First-principles data

Measurements on AlP (F-43m) find a density of 2.38 g/cm³ (298 K) and a cohesive energy of 4.21 eV per atom (zincblende). When zinc blende aluminium phosphide is calculated with r2SCAN+rVV10, the crystal density is 2.35 g/cm³, the decomposition energy ΔEd (compound minus competing phases) is -561 meV per atom and the cohesion energy is 4.37 eV/atom.
As measured, Li2TeO4 (P4122) has a density of 4.48 g/cm³ (tetragonal, distorted inverse spinel, measured density). When lithium tellurate (Li₂TeO₄) (space group No. 91) is calculated with r²SCAN, the crystal density is 4.51 g/cm³, the decomposition energy ΔEd (compound minus competing phases) is -51 meV per atom and the cohesion energy is 4.08 eV/atom.
When Ca₃Ir₄Ge₄ (space group No. 217) is calculated with r²SCAN, the crystal density is 8.99 g/cm³, the decomposition energy ΔEd (compound minus competing phases) is -1 meV per atom, the cohesion energy is 5.32 eV/atom and the density of states at the Fermi energy is 0.59 per eV per atom.
We ran GGA-PBE on RbYTe₂ (space group No. 194) and found that its crystal density is 4.70 g/cm³, its decomposition energy ΔEd (compound minus competing phases) is -104 meV per atom and its cohesion energy is 3.86 eV/atom.
When Th2GeO6 (space group I41/acd) is calculated with r²SCAN, the crystal density is 8.74 g/cm³, the decomposition energy ΔEd (compound minus competing phases) is 21 meV per atom and the cohesion energy is 7.03 eV/atom.
We ran r²SCAN on LaY₂Si₂ (space group No. 139) and found that its crystal density is 4.51 g/cm³ and its density of states at the Fermi energy is 0.83 per eV per atom.
When BaVO₃ (space group No. 36) is calculated with r2SCAN+U, the crystal density is 4.35 g/cm³ and the decomposition energy ΔEd (compound minus competing phases) is 65 meV per atom.
We ran r²SCAN on Al₂B₂P₂O₁₁ (space group No. 44) and found that its crystal density is 1.57 g/cm³, its decomposition energy ΔEd (compound minus competing phases) is 75 meV per atom and its cohesion energy is 6.08 eV/atom.
When LiBa₂CuF₆ (space group No. 225) is calculated with r²SCAN, the crystal density is 5.62 g/cm³, the decomposition energy ΔEd (compound minus competing phases) is 142 meV per atom and the cohesion energy is 4.78 eV/atom.
When HfZrTi₄ (space group No. 156) is calculated with r²SCAN, the crystal density is 6.67 g/cm³, the decomposition energy ΔEd (compound minus competing phases) is 32 meV per atom, the cohesion energy is 5.11 eV/atom and the density of states at the Fermi energy is 0.64 per eV per atom.
When FeScNbO₆ (space group No. 1) is calculated with r2SCAN+U, the crystal density is 4.35 g/cm³ and the decomposition energy ΔEd (compound minus competing phases) is 148 meV per atom.
We ran r²SCAN on Li₃Cu₅Ge₄O₁₂ (space group No. 10) and found that its crystal density is 5.47 g/cm³ and its cohesion energy is 4.59 eV/atom.
When NbBr₃F₆ (space group No. 5) is calculated with r2SCAN+rVV10, the crystal density is 3.72 g/cm³, the decomposition energy ΔEd (compound minus competing phases) is 11 meV per atom and the cohesion energy is 3.79 eV/atom.
When Be₂MnI₆ (space group No. 72) is calculated with r2SCAN+U, the crystal density is 3.88 g/cm³ and the decomposition energy ΔEd (compound minus competing phases) is 22 meV per atom.
We ran r2SCAN+rVV10 on KSnP (space group No. 186) and found that its crystal density is 3.56 g/cm³, its decomposition energy ΔEd (compound minus competing phases) is 22 meV per atom and its cohesion energy is 3.09 eV/atom.
When RhInSn (space group No. 216) is calculated with r²SCAN, the crystal density is 8.86 g/cm³, the cohesion energy is 4.11 eV/atom and the density of states at the Fermi energy is 0.47 per eV per atom.
We ran r²SCAN on Li2GeF6 (space group P42/mnm) and found that its crystal density is 3.66 g/cm³ and its cohesion energy is 4.34 eV/atom.
We ran r2SCAN+rVV10 on Ca₂Rh₃As (space group No. 166) and found that its crystal density is 7.42 g/cm³, its decomposition energy ΔEd (compound minus competing phases) is -15 meV per atom, its cohesion energy is 4.89 eV/atom and its density of states at the Fermi energy is 0.48 per eV per atom.
We ran r²SCAN on Pt2Be (space group I4/mmm) and found that its crystal density is 17.44 g/cm³, its decomposition energy ΔEd (compound minus competing phases) is -11 meV per atom, its cohesion energy is 5.64 eV/atom and its density of states at the Fermi energy is 0.33 per eV per atom.
When CsAg₂F₇ (space group No. 15) is calculated with r²SCAN, the crystal density is 4.51 g/cm³, the decomposition energy ΔEd (compound minus competing phases) is 18 meV per atom and the cohesion energy is 2.87 eV/atom.
We ran r2SCAN+D4 on lithium hypophosphite (LiH₂PO₂) (space group No. 12) and found that its crystal density is 1.62 g/cm³ and its decomposition energy ΔEd (compound minus competing phases) is 50 meV per atom.
When Lu₃Os (space group No. 62) is calculated with r²SCAN, the crystal density is 12.20 g/cm³, the decomposition energy ΔEd (compound minus competing phases) is -26 meV per atom, the cohesion energy is 5.59 eV/atom and the density of states at the Fermi energy is 0.61 per eV per atom.
When LiCoO2 (α-NaFeO2 type, R-3m) is measured, the density is 5.1 g/cm³ (theoretical (X-ray) density). When layered LCO (no spin) is calculated with r2SCAN+U, the crystal density is 5.10 g/cm³.
We ran r2SCAN+rVV10 on Hg3P2Cl2 (space group C2/m) and found that its crystal density is 5.96 g/cm³, its decomposition energy ΔEd (compound minus competing phases) is 98 meV per atom and its cohesion energy is 2.08 eV/atom.
We ran GGA-PBEsol on ordered CdTe₀.₇₅Se₀.₂₅ (space group No. 8) and found that its crystal density is 5.789 g/cm³, its average distance from each atom to its closest neighbor is 2.728 Å, its lattice constant a is 16.73 Å, its unit cell dimension b is 4.522 Å, its length of lattice vector c is 7.812 Å and its cell angle beta (conventional cell) is 117.8 degrees.
We ran r2SCAN+rVV10 on PdB₂S₄ (space group No. 136) and found that its crystal density is 3.87 g/cm³, its decomposition energy ΔEd (compound minus competing phases) is 18 meV per atom and its cohesion energy is 4.65 eV/atom.
We ran GGA-PBE on LaAg₂In (space group No. 225) and found that its crystal density is 8.17 g/cm³, its cohesion energy is 3.27 eV/atom and its density of states at the Fermi energy is 0.40 per eV per atom.
When InTaOBr4 (space group P4) is calculated with r²SCAN, the crystal density is 5.13 g/cm³, the decomposition energy ΔEd (compound minus competing phases) is 58 meV per atom and the cohesion energy is 4.02 eV/atom.
When ScRuZn (space group No. 63) is calculated with r²SCAN, the crystal density is 7.26 g/cm³, the cohesion energy is 4.36 eV/atom and the density of states at the Fermi energy is 0.73 per eV per atom.
When Ag₃TeSe₃Cl (space group No. 160) is calculated with r2SCAN+rVV10, the crystal density is 5.48 g/cm³, the decomposition energy ΔEd (compound minus competing phases) is 32 meV per atom and the cohesion energy is 2.88 eV/atom.
We ran r²SCAN on Lu₂MgO₄ (space group No. 227) and found that its crystal density is 7.70 g/cm³ and its cohesion energy is 6.58 eV/atom.
When post-perovskite calcium iridate is calculated with GGA-PBE, the crystal density is 8.03 g/cm³, the decomposition energy ΔEd (compound minus competing phases) is -23 meV per atom, the cohesion energy is 5.40 eV/atom and the density of states at the Fermi energy is 0.47 per eV per atom.